r2SCAN+rVV10 run on C₁₂H₂₂O₄ (P1̄) finished: E_form = -0.31 eV/atom
SevenNet-l3i5 (machine-learned potential) run on V₂NiSi (P4/mmm) finished: E_form = -0.41 eV/atom
r²SCAN run on NbAl (Cmmm) finished: E_form = -0.35 eV/atom
r²SCAN run on FeCo2Ge2 (Pmma) finished: E_form = -0.05 eV/atom